First-principles data

| formula | symmetry | case | functional | remark | WF [eV] |
|---|---|---|---|---|---|
| (0001)-oriented Co3Zn2Ge2 surface | No. 166 | slab thickness = 19.3 Å | r2SCAN meta-GGA | - | 4.18 |
| (01-12)-oriented HfTi6Sn4 surface | No. 166 | outermost layer Sn, subsurface 2 Ti | r2SCAN meta-GGA | - | 4.31 |
| (110)-oriented Ta5As4 surface | No. 87 | outermost layer TaAs, subsurface As | r2SCAN meta-GGA | - | 4.02 |
| (10-11)-oriented Ti6Sn2N surface | No. 164 | outermost layer 2 Ti, subsurface TiSn | r2SCAN meta-GGA | - | 3.60 |
| HfFeB4 | Cmmm | (110) surface, 11.1 Å film | DFT (PBEsol) | - | 5.38 |
| Nb2Mo3S7Se3 | - | neutral S vacancy (site 6 of 7) in a sheet, 30-atom cell | DFT-LDA | doubtful | 6.02 |
| LaCu2SnSb | - | (110) thin film, ~9 Å thick ({100} of the parent tetragonal lattice) | HSE06 hybrid DFT | - | 3.92 |
| (101)-oriented Sc6Co2Ge surface | No. 71 | without spin polarization | r2SCAN meta-GGA | - | 3.79 |
| (011)-oriented Cu12Sb3AsS16 surface | No. 38 | outermost layer Cu6Sb2, subsurface S | r2SCAN meta-GGA | - | 4.08 |
| (110)-oriented Hf2ZrN surface | No. 65 | - | r2SCAN meta-GGA | - | 3.67 |
| (0001)-oriented Mg2Ni3Rh surface | No. 166 | outermost layer Mg, subsurface Rh | r2SCAN meta-GGA | - | 4.15 |
| (101)-oriented La5Cu4AuAl15 surface | No. 107 | outermost layer Al, subsurface Au | r2SCAN meta-GGA | - | 4.08 |
| (201)-oriented Ti5Si4 surface | No. 92 | - | r2SCAN meta-GGA | - | 4.18 |
| (001)-oriented Sr2CaPd4Sb3 surface | No. 115 | outermost layer Pd, subsurface Sr | r2SCAN meta-GGA | - | 3.74 |
| (111)-oriented Mn2FeRu surface | No. 139 | - | r2SCAN meta-GGA | - | 4.29 |
| (110)-oriented Hf3Si surface | No. 221 | outermost layer HfSi, subsurface 2 Hf | r2SCAN meta-GGA | - | 3.67 |
| (100)-oriented SrAu3Si2 surface | No. 12 | slab thickness = 14.6 Å | DFT (PBEsol) | - | 3.81 |
| TiPd3Pt4 | I4/mmm | (112) surface | r2SCAN meta-GGA | - | 4.94 |
| (130)-oriented In4GeTe5 surface | No. 87 | - | r2SCAN+rVV10 | - | 4.43 |
| (001)-oriented Rh4Co surface | No. 12 | slab thickness = 16.8 Å | DFT (PBEsol) | - | 5.04 |
| (001)-oriented MoMn2C surface | No. 62 | - | r2SCAN meta-GGA | - | 4.33 |
| (110)-oriented TiVWMn surface | No. 216 | slab thickness = 8.5 Å | DFT (PBEsol) | - | 4.66 |
| TiCo2Al2 | R3m | (11-20) surface, 6.9 Å film | DFT (PBEsol) | - | 3.87 |
| AgInSe2 | P3m1 | (11-20) surface, ending in AgInSe2 over AgInSe2 | r2SCAN+rVV10 | - | 5.09 |
| SrAg2Si2 | I4/mmm | (101) surface, ending in Sr over Ag | r2SCAN meta-GGA | - | 1.83 |
| (001)-oriented ZrAl3-type Pd3In surface | - | outermost layer PdIn, subsurface 2 Pd | r2SCAN meta-GGA | - | 4.38 |
| Hf5Co | Cmcm | (130) surface, no spin | r2SCAN meta-GGA | - | 3.81 |
| (100)-oriented Y6SiTe3S2 surface | No. 12 | slab thickness = 10.0 Å | HSE06 hybrid DFT | - | 2.87 |
| (110)-oriented Mo5B2P surface | No. 140 | outermost layer a half-occupied layer of Mo, subsurface Mo2P2 | r2SCAN meta-GGA | - | 4.15 |
| (0001)-oriented Er6MnBi2 surface | No. 189 | outermost layer Er3Mn, subsurface Er3Bi2 | r2SCAN+rVV10 | - | 3.39 |
| (111)-oriented half-Heusler MgAuSn surface | - | outermost layer Mg, subsurface Au | r2SCAN meta-GGA | - | 3.06 |
| (131)-oriented Sc6SeS5 surface | No. 12 | outermost layer Sc, subsurface Sc4SeS5 | r2SCAN meta-GGA | - | 2.73 |